At the SG4 level, RuWO4 in I41md shows a unit-cell volume (Z = 4) of 259.8 Å³.
According to r²SCAN, ordered Sr0.5Ca0.5Cu2S2 in P-3m1, #164 has a unit-cell volume of 178.0 Å³, a number of atoms in the cell of 10 and a volume per atom of 17.80 Å³.
At the r²SCAN+rVV10 level, ordered Hf0.5Zr0.25Ti0.25O2 in Cmm2, #35 shows a unit-cell volume (24 atoms) of 288.1 Å³.
According to GGA-PBEsol, CoRhW in Imm2, #44 has a unit-cell volume of 78.48 Å³ and a number of atoms in the cell of 6.
According to PET-OMat-S (machine-learned potential), Co2Fe8GeSn in I4/mmm, #139 has a unit-cell volume of 295.8 Å³ and a number of formula units Z of 2.
At the r²SCAN+rVV10 level, As5InPt3 in P21/c, #14 shows a unit-cell volume (Z = 4) of 672.5 Å³ and a volume per atom of 18.68 Å³.
At the r²SCAN level, Ti5C4H in C2/m, #12 shows a unit-cell volume (Z = 2) of 203.2 Å³ and a volume per atom of 10.16 Å³.
According to r²SCAN, Cd2CuGaSe4 in Pmn21, #31 has a unit-cell volume (16 atoms) of 401.9 Å³.
According to r²SCAN, CaHgO2 in R-3m, #166 has a unit-cell volume (hexagonal axes) of 207.0 Å³ and a number of atoms in the cell of 12.
At the GGA-PBEsol level, NiMn2TiO6 in R3 shows a unit-cell volume (hexagonal axes) of 292.8 Å³ and a number of atoms in the cell of 30.
According to HSE03, BaPd in P63/mmc, #194 has a unit-cell volume (Z = 2) of 126.5 Å³.
At the r²SCAN level, geikielite (magnesium titanate) in R-3, #148 shows a unit-cell volume (hexagonal axes, 30 atoms) of 306.7 Å³.
At the r²SCAN+rVV10 level, BiNbSb2Te6 in P1, #1 shows a unit-cell volume (Z = 8) of 2558 Å³ and a volume per atom of 31.97 Å³.
At the MACE-MPA-0 (machine-learned potential) level, ordered NbMo0.5W2.5 in Immm, #71 shows a unit-cell volume of 263.2 Å³ and a number of atoms in the cell of 16.
According to r²SCAN+U, CdF4Fe in Pmn21, #31 has a unit-cell volume of 164.3 Å³ and a number of formula units Z of 2.
According to r²SCAN, AuCl2Rb3 in I4/mmm, #139 has a unit-cell volume of 456.9 Å³ and a number of formula units Z of 2.